CaOF (C2/m) was studied in optPBE-vdW, where its unit cell volume equals 162.6 Å³ and its number of atoms in the cell equals 12.